{"compound": "Y2Sc5InN8", "space_group": "C2/m", "system": "Lu substituting for Y, 1 in 6", "method": "HSE06", "theoretical widest DOS gap near the Fermi level EF [eV]": 1.359, "theoretical energy of the lowest unoccupied state relative to the highest occupied state [eV]": 1.359}
{"compound": "BaNdCuO2(BO3)", "space_group": "P4bm", "method": "r²SCAN+U", "average Bader charge of Ba [e]": 1.59, "average Bader charge of Nd [e]": 2.24, "average Bader charge of Cu [e]": 1.13, "average Bader charge of B [e]": 2.40, "average Bader charge of O [e]": -1.47}